Simulation summary

ZnSn0.5Ge0.5P2 (space group No. 122), substitutionally disordered alloy
functional: DFT (r2SCAN)
mixing energy: 10.6 meV/atom
interaction parameter: 0.169 eV per shared site
density: 4.36 g/cm³
volume above Vegard's law: 0.1 %

AsLaOZr (space group No. 129)
functional: DFT (r2SCAN)
remark: metallic, and in good metals electrons carry most of the heat
bulk over shear modulus: 2.16
longitudinal sound speed: 4.52 km/s
transverse sound speed: 2.42 km/s
mean sound speed: 2.70 km/s
Debye temperature: 290 K
minimum lattice thermal conductivity: 0.68 W/(m K)

SrV2O6 (space group C2/m)
functional: DFT (r2SCAN)
elastic constant (C11): 25.9 GPa
elastic constant (C12): 4.8 GPa
elastic constant (C13): 19.7 GPa
elastic constant (C22): 155 GPa
elastic constant (C23): 30.9 GPa
elastic constant (C33): 57.1 GPa

Ti4GeC3 (space group P63/mmc), (10-10) surface
functional: DFT (r2SCAN)
surface energy: 2.04 J/m2

Nd (0001)/BeTe (110) junction
functional: r²SCAN+rVV10
remark: this method failed a lab check: work of separation
work of separation: 1.49 J/m²

In2Pt9Sc (space group No. 123)
functional: DFT (r2SCAN)
interband ε2 (0.5 eV): 41
interband ε2 (0.75 eV): 53
interband ε2 (1 eV): 38
interband ε2 (1.25 eV): 27
interband ε2 (1.5 eV): 24
interband ε2 (2 eV): 39

CsLi2P (space group Pmmn)
functional: DFT (LDA)
volume: 23.3 Å³/atom

cadmium fluorosulfate (space group No. 147)
functional: hybrid DFT (HSE06)
calculated band gap: 6.56 eV

BrFRa (space group No. 129)
functional: r²SCAN+rVV10
hole mass (in the ab plane): 2.6 m_e
hole mass (along c): 4.4 m_e

As2Mo2O12Sr (space group No. 14), holes
functional: r²SCAN + SOC
remark: The holes are so heavy that they may hop rather than move in bands, which the calculation assumes
Seebeck coefficient at 600 K (doping 1e+18 per cm³): 801 μV/K
Seebeck coefficient at 600 K (doping 1e+19 per cm³): 603 μV/K
Seebeck coefficient at 600 K (doping 1e+20 per cm³): 404 μV/K
Seebeck coefficient at 600 K (doping 1e+21 per cm³): 203 μV/K

Fe3Ge3Na4O15 (space group No. 81)
functional: r²SCAN+U
calculated band gap: 1.82 eV

InPS4 (space group No. 12)
functional: r²SCAN+rVV10
electron mass within layers: 0.57 m_e
electron density of states mass: 0.64 m_e
effective density of conduction states at 300 K: 1.3e+19 per cm³
distance to the next conduction band: 0.71 eV
hole mass: 1.1 m_e
hole mass within layers: 0.90 m_e

O6PbVW (space group No. 5)
functional: r²SCAN+U
other spins edge below the valence band top: 0.28 eV
other spins edge above the conduction band bottom: 0.63 eV

NTc7 (space group No. 148)
functional: DFT (r2SCAN)
energy of formation: -0.07 eV/atom

tetragonal rutile tin(IV) oxide, Nb_Sn-N_O pair
functional: PBE0
binding energy (positive if they attract) (N_O(0) + Nb_Sn(+1) → N_O–Nb_Sn(+1)): -0.16 eV
binding energy (positive if they attract) (N_O(-1) + Nb_Sn(+1) → N_O–Nb_Sn(0)): 0.94 eV

Co4NiCu3 (space group R-3m)
functional: SOGGA
density of states within about 0.2 eV of the Fermi level: 1.056 states/eV per atom
spin polarisation near the Fermi level: -71.41 %
largest spin moment on one atom: 1.626 μB

Rb2BaBi2O7 (space group I4/mmm)
functional: hybrid DFT (HSE06)
calculated least direct gap: 0.86 eV
calculated band gap with spin-orbit coupling: 0.46 eV
calculated least direct gap with spin-orbit coupling: 0.85 eV

CoP2Ti6 (space group No. 189)
functional: DFT (r2SCAN)
remark: With all its spins parallel, the crystal lies 4.7 meV per spin above this order in r2SCAN, which is far less than in the model. So its spins don't follow the model, and none of these values can be relied on
Curie Weiss temperature: -91 K

rock-salt lead monosulfide, (111) plane strained biaxially by +1%
functional: WC
lowest optical phonon at the zone centre (negative if imaginary): 82.84 cm⁻¹

Ca2LaRh2 (space group No. 71)
functional: DFT (r2SCAN)
permittivity at 633 nm (ε1): 5.1
permittivity at 633 nm (ε2): 18

LaMgRbTe3 (space group No. 63)
functional: r²SCAN+rVV10 shifted to the HSE06 gap
refractive index at long wavelengths: 2.40
electronic permittivity: 5.77
refractive index at 589 nm: 2.64
birefringence at long wavelengths: 0.122
birefringence at 589 nm: 0.199
onset of direct absorption at 1 per μm: 2.66 eV

LaPd2CuGa2 (space group Cmmm)
functional: DFT (r2SCAN)
field gradient Vzz (Ga): -6.63 ×10²¹ V/m²
field gradient's asymmetry (Ga): 0.13
quadrupole coupling size (Ga): 27.4 MHz
highest NQR line (Ga): 13.8 MHz

AlInMgS4 (space group No. 82), 600 K
functional: DFT (r2SCAN)
frequency below which heat is carried (50%): 38 cm-1
frequency below which heat is carried (90%): 73 cm-1

C5Ti4W (space group No. 187)
functional: optB86b-vdW
volume: 10.6 Å³/atom

Dy5Tl3 (space group P63/mcm)
functional: DFT (r2SCAN)
mean Bader charge (Dy): 1.23 e
mean Bader charge (Tl): -2.05 e

lanthanum gadolinium oxide (space group No. 62)
functional: DFT (r2SCAN)
nearest neighbours (Gd–O): 2.28 Å
nearest neighbours (La–O): 2.36 Å

Co3FeNi4 (space group No. 71), (100) plane strained biaxially by -0.8%
functional: EAM (force field)
volume: 11.0 Å³/atom

ErAu on 4H-SiC(000-1)
functional: DFT (r2SCAN)
interface energy: 1.34 J/m²

B1 indium mononitride
functional: DFT (r2SCAN)
highest phonon frequency: 568 cm-1
highest longitudinal phonon frequency at gamma: 556 cm-1
mean phonon frequency: 281 cm-1
Debye temperature of the mean phonon frequency: 539 K
widest phonon gap: 0 cm-1
zero point energy: 52.2 meV/atom
experimental value: InN (P63mc): Debye temperature 660 K (298 K); InN (wurtzite, P63mc): zone-centre LO phonon 593 cm⁻¹ (300 K, E1, Raman scattering)

Ga2AlP2As (space group P-3m1), at 3 GPa
functional: DFT (r2SCAN)
lowest optical phonon at the zone centre (negative if imaginary): 65.02 cm⁻¹

NbOF3 (space group Cmcm)
functional: r²SCAN+rVV10
energy above hull: 0.0 meV/atom
cohesive energy: 5.75 eV/atom
density: 4.30 g/cm³

LiPdScSn (space group No. 216)
functional: PBEsol+DMFT
largest lasting moment of a d shell in the paramagnet: 0.008 μB
largest instantaneous moment of a d shell: 0.724 μB